Computed values

Ca3Ga4O9 in Cmm2 by DFT (r2SCAN) -> lattice vibrational free energy at 50 K 65 meV atom⁻¹, lattice vibrational free energy at 100 K 64 meV atom⁻¹, lattice vibrational free energy at 200 K 54 meV atom⁻¹, lattice vibrational free energy at 298 K 37 meV atom⁻¹, lattice vibrational free energy at 600 K -52 meV atom⁻¹, lattice vibrational free energy at 1000 K -225 meV atom⁻¹
Mg2PdF8 in C2/m by DFT (r2SCAN) -> lattice vibrational free energy at 50 K 60 meV atom⁻¹, lattice vibrational free energy at 100 K 58 meV atom⁻¹, lattice vibrational free energy at 200 K 49 meV atom⁻¹, lattice vibrational free energy at 298 K 32 meV atom⁻¹, lattice vibrational free energy at 600 K -59 meV atom⁻¹, lattice vibrational free energy at 1000 K -235 meV atom⁻¹
Rb3FeS3 in P21/c by r²SCAN+rVV10 -> lattice vibrational free energy at 50 K 26 meV atom⁻¹, lattice vibrational free energy at 100 K 19 meV atom⁻¹, lattice vibrational free energy at 200 K -6 meV atom⁻¹, lattice vibrational free energy at 298 K -43 meV atom⁻¹, lattice vibrational free energy at 600 K -199 meV atom⁻¹, lattice vibrational free energy at 1000 K -464 meV atom⁻¹
ZrRhSn in P-62c by DFT (r2SCAN) -> lattice vibrational free energy at 50 K 26 meV atom⁻¹, lattice vibrational free energy at 100 K 22 meV atom⁻¹, lattice vibrational free energy at 200 K 1 meV atom⁻¹, lattice vibrational free energy at 298 K -31 meV atom⁻¹, lattice vibrational free energy at 600 K -174 meV atom⁻¹, lattice vibrational free energy at 1000 K -423 meV atom⁻¹